| compound | symmetry | functional | result |
|---|---|---|---|
| Ir1 Ru1 Sn1 Ti1 | No. 119 | r2SCAN | cell volume (8 atoms) 124.6 Å³ |
| Cu1 S1 Se2 Sn1 Y1 | No. 9 | CAM-B3LYP | volume of the unit cell (24 atoms) 603.2 Å³ |
| B4 V3 Zr1 | No. 25 | r2SCAN | volume of the conventional unit cell 81.12 Å³; number of formula units Z 1 |
| CuSnPSe | R3m | r2SCAN+rVV10 | cell volume V (hexagonal axes) 272.4 Å³; number of formula units Z 3; volume per atom 22.70 Å³ |
| Au3 Ca1 Zn2 | No. 63 | r2SCAN | unit cell volume 481.7 Å³; number of atoms in the cell 24 |
| In5P4Sb | Imm2 | HISS+SOC | unit cell volume 535.4 Å³; number of formula units Z 2 |
| C4 O2 Ti5 | No. 12 | r2SCAN | unit cell volume 235.4 Å³; number of formula units Z 2 |
| Co1 Ge4 Ni7 Si4 | No. 6 | SevenNet-0 (machine-learned potential) | unit cell volume 205.3 Å³; number of atoms in the cell 16 |
| LaIr5 | P6/mmm | r2SCAN | unit-cell volume 106.7 Å³; number of formula units Z 1 |
| CsCl-type RhAl | - | r2SCAN | cell volume (Z = 1) 26.39 Å³ |
| Ge1 Sc1 Ta6 | No. 63 | r2SCAN | cell volume 588.8 Å³; number of formula units Z 4 |
| Lu2 Rh2 Sb1 | No. 71 | r2SCAN+SOC | conventional cell volume (10 atoms) 200.8 Å³ |